| Crystal | Space group | Functional | Result |
|---|---|---|---|
| NiO | No. 166 | MACE-MPA-0 (machine-learned potential) | conventional cell volume (hexagonal axes) 57.54 Å³; number of atoms in the cell 6 |
| KTlZrBr6 | No. 163 | r2SCAN+rVV10 | conventional cell volume 649.4 Å³; number of atoms in the cell 18; volume per atom 36.08 Å³ |
| SrHgSeS | Cm | r2SCANh | volume of the unit cell (Z = 2) 247.9 Å³; volume per atom 30.99 Å³ |
| 1T-HfTe2 | - | r2SCAN+D3(BJ) | unit cell volume 92.44 Å³; number of formula units Z 1 |
| 1T-PtS2 | - | r2SCAN+rVV10 | cell volume (3 atoms) 56.03 Å³; volume per atom 18.68 Å³ |
| CuGaSi2O6 | No. 146 | PET-OMat-S (machine-learned potential) | cell volume (hexagonal axes, Z = 3) 277.6 Å³ |
| CdSn3GeTe3Se2 | No. 156 | r2SCANh | conventional cell volume 303.2 Å³; number of atoms in the cell 10 |
| Y2Sc2Ge2N | No. 139 | PBEsol | cell volume V 272.1 Å³; number of formula units Z 2 |
| PtNi2Al3 | No. 123 | LDA | unit-cell volume (Z = 1) 73.98 Å³ |
| LiInO2 | P3m1 | PET-OMAD-S (machine-learned potential) | unit cell volume 47.09 Å³; number of formula units Z 1 |
| NbWSe2Te2 | No. 187 | rev-vdW-DF2 | conventional cell volume (Z = 1) 140.7 Å³ |
| ordered BeSn0.5Ge0.5As2 | No. 82 | r²SCAN | unit-cell volume 336.2 Å³; number of atoms in the cell 16 |
| CaCd2Sb2 | No. 164 | PET-OMat-S (machine-learned potential) | cell volume V (5 atoms) 147.6 Å³ |
| LiSrN | No. 131 | PET-MAD-S 1.6 (machine-learned potential) | volume of the conventional unit cell 108.2 Å³; number of atoms in the cell 6 |
| Pd2SSe | No. 115 | SevenNet-0 (machine-learned potential) | unit-cell volume 84.24 Å³; number of formula units Z 1; volume per atom 21.06 Å³ |
| Ge3Se2Te | No. 156 | optB88-vdW | volume of the unit cell (6 atoms) 158.4 Å³; volume per atom 26.40 Å³ |
| Sc3RuLiAg | No. 139 | PET-OMat-S (machine-learned potential) | cell volume V (Z = 4) 457.9 Å³ |
| ordered GaTeCl0.5I0.5 | No. 10 | PET-MAD-S 1.6+D3(BJ) (machine-learned potential) | unit cell volume (12 atoms) 382.8 Å³ |
| VN | No. 139 | r²SCAN | unit cell volume (Z = 2) 35.72 Å³; volume per atom 8.930 Å³ |
| anti-CdI2-type Ta2C | - | r2SCAN+SOC | unit-cell volume 41.36 Å³; number of atoms in the cell 3; volume per atom 13.79 Å³ |
| BaSr2Zr3O9 | P4/mmm | MACE-MPA-0+D3(BJ) (machine-learned potential) | cell volume V 221.3 Å³; number of formula units Z 1 |
| SrPtSb3 | No. 42 | PBE | volume of the conventional unit cell 555.7 Å³; number of atoms in the cell 20 |
| K5PtAgO2 | No. 123 | r²SCAN | volume of the unit cell (9 atoms) 260.6 Å³ |
| NaMgSb | No. 129 | HSEsol | unit cell volume 162.1 Å³; number of atoms in the cell 6 |